At the HSE06 level, the (100) face of tetragonal Ca₂AsH (#129) (6.5 Å thick film) shows a calculated band gap of 2.05 eV.